Calculated properties

## Ta3W4Ru (Pmm2, orthorhombic)
PBEsol+DMFT results
γel: 14.224 mJ/(mol K²)

## NiCo2F6 (P42/mnm)
r2SCAN+U results
S_vib(50 K): 10.8 J/(mol K)
S_vib(100 K): 49.5 J/(mol K)
S_vib(200 K): 135.0 J/(mol K)
S_vib(298 K): 205.2 J/(mol K)
S_vib(600 K): 349.2 J/(mol K)
S_vib(1000 K): 460.8 J/(mol K)

## MnGa12 (Im-3, cubic)
PBEsol+DMFT results
γel: 14.53 mJ/(mol K²)

## Pd2Au (I4/mmm)
PBEsol+DMFT results
γel: 9.483 mJ/(mol K²)